Task: estimate the r2SCAN+rVV10 result for F-43m CdSe(110) on F-43m ZnTe(110).
Answer: work of separation 0.938 J/m² and shortest distance across 2.44 Å

Task: estimate the r2SCAN+rVV10 result for R-3m AgInO2(01-12) on P63/mmc BN(0001).
Answer: work of separation 0.456 J/m², shortest distance across 1.58 Å and interface dipole -0.0382 eV